{"formula": "matlockite-type BaFI", "xc": "PET-OMat-S+D3(BJ) (machine-learned potential)", "cell volume V (6 atoms) [Å³]": 173.6}
{"formula": "ZnAu3V2", "sg": "No. 123", "xc": "SOGGA11", "remark": "not the ground state; doubtful", "cell volume V (Z = 1) [Å³]": 94.86}
{"formula": "AgTiF6", "sg": "No. 2", "xc": "HISS", "cell volume V [Å³]": 128.3, "number of atoms in the cell": 8}
{"formula": "ZrSiC2", "sg": "No. 160", "xc": "HSE06 hybrid DFT", "cell volume V (hexagonal axes, Z = 6) [Å³]": 317.5}
{"formula": "Os2LaSi2", "sg": "No. 139", "xc": "r²SCAN+rVV10", "cell volume V [Å³]": 177.7, "number of formula units Z": 2}
{"formula": "NiZnMg2O4", "sg": "No. 6", "xc": "HSE06 hybrid DFT", "cell volume V (Z = 1) [Å³]": 94.51}
{"formula": "Ga2Rh2La", "sg": "No. 129", "xc": "r2SCAN meta-GGA", "cell volume V (Z = 2) [Å³]": 188.5, "volume per atom [Å³]": 18.85}
{"formula": "HfSnS4", "sg": "Pc", "xc": "DFT (PBE)", "cell volume V (12 atoms) [Å³]": 255.7}